SnSeTe (Te fraction 0.1) [Pnma, No. 62], random substitutional alloy | HSE | gaps to the conduction edge at other points (near k = (0, 0.43, 0.1)): 1.29 eV | gaps to the conduction edge at other points (near k = (0, 0.3, 0.24)): 1.31 eV
Ca2BiF [P21/c] | r²SCAN | electronic permittivity by r2SCAN: 7.70